Calculated properties

PET-OMAD-S+D3(BJ) (machine-learned potential) run on InAs (indium monoarsenide) finished: cell volume = 219.1 Å³, number of atoms in the cell = 8, volume per atom = 27.39 Å³
SevenNet-0 (machine-learned potential) run on IrBa2O4 (P4/mmm, no. 123) finished: cell volume V = 140.8 Å³, number of formula units Z = 1
PBEsol run on VB (vanadium monoboride) (Pnma, no. 62) finished: volume of the conventional unit cell (Z = 4) = 71.14 Å³, volume per atom = 8.892 Å³
LDA run on Bi2Al2Ca (R-3m, no. 166) finished: cell volume (hexagonal axes) = 433.3 Å³, number of atoms in the cell = 15
r²SCAN+rVV10 run on Th3LaTe4 (P4/mmm, no. 123) finished: unit cell volume = 230.3 Å³, number of formula units Z = 1, volume per atom = 28.79 Å³
r²SCAN+rVV10 run on C4H4Ag2O4S (P21/c, no. 14) finished: unit cell volume = 645.0 Å³, number of formula units Z = 4, volume per atom = 10.75 Å³
SevenNet-l3i5 (machine-learned potential) run on CaLi2OTe (P4/mmm, no. 123) finished: unit cell volume (Z = 1) = 89.33 Å³
r2SCAN run on C13H11Br2N2Sb (Cm, no. 8) finished: conventional cell volume (Z = 2) = 756.7 Å³
PBE run on CsCr2Cl6 (Fd-3m) finished: volume of the conventional unit cell = 2038 Å³, number of formula units Z = 8, volume per atom = 28.31 Å³
PBE run on SnAuMn (F-43m, no. 216) finished: conventional cell volume = 258.7 Å³, number of formula units Z = 4
PET-OMat-S (machine-learned potential) run on GaRh2Ti (I4/mmm, no. 139) finished: volume of the conventional unit cell = 115.0 Å³, number of atoms in the cell = 8
MACE-MPA-0 (machine-learned potential) run on BaCuO2 (barium cuprate) (Cmcm, no. 63) finished: unit cell volume = 271.6 Å³, number of atoms in the cell = 16, volume per atom = 16.97 Å³
r²SCAN+rVV10 run on SnSiO3 (P2/c, no. 13) finished: unit cell volume (60 atoms) = 870.0 Å³, volume per atom = 14.50 Å³
HSE03 run on Ti3Ta2Zr (P4/mmm, no. 123) finished: conventional cell volume = 111.7 Å³, number of atoms in the cell = 6
r2SCAN run on Ir6AgPt (P4/mmm, no. 123) finished: volume of the conventional unit cell = 117.2 Å³, number of formula units Z = 1
SOGGA run on Pd3Pt4Fe (I4/mmm, no. 139) finished: unit cell volume = 228.7 Å³, number of formula units Z = 2
LAK run on AlB2-type HfB2 (P6/mmm) finished: volume of the conventional unit cell (3 atoms) = 30.18 Å³
r2SCAN run on Pd2Co (P4/nmm, no. 129) finished: volume of the unit cell (Z = 2) = 82.20 Å³
r2SCAN run on Ti6LaO12 (C2/m, no. 12) finished: unit cell volume = 871.7 Å³, number of atoms in the cell = 76
revPBE+D3 run on Zr5Sn3 (P63/mcm) finished: unit cell volume (Z = 2) = 348.6 Å³, volume per atom = 21.79 Å³
N12 run on In3AuP2Te2 (P-4m2, no. 115) finished: volume of the conventional unit cell (Z = 1) = 229.9 Å³, volume per atom = 28.74 Å³
r²SCAN+U run on BaNp6F25 (R-3m) finished: conventional cell volume (hexagonal axes, Z = 3) = 1400 Å³, volume per atom = 14.58 Å³
LDA run on NaCd2GaO4 (I-42m) finished: unit cell volume (Z = 2) = 225.3 Å³
PBEsol run on AlInScN3 (I4mm, no. 107) finished: unit cell volume (Z = 2) = 130.3 Å³